Computed values

compound & symmetry & functional & remark & result \\
\hline
Zr2AgAl2 & P4/mbm & EAM (force field) & doubtful: it relaxed to a cell whose proportions differ from the given one's by over 8% & cell volume V (Z = 2) 199.3 Å³; volume per atom 19.93 Å³ \\
Mn$_3$SrBr$_8$ & R$\bar{3}$m & r2SCAN+U+rVV10 & - & unit cell volume (hexagonal axes) 1056 Å³; number of atoms in the cell 36 \\
TiNb$_2$C$_3$ & Immm & GGA-PBE & - & volume of the conventional unit cell (Z = 2) 130.7 Å³; volume per atom 10.90 Å³ \\
HgMgSeTe & Pmm2 & GGA-PBEsol & - & unit cell volume 122.4 Å³; number of formula units Z 1 \\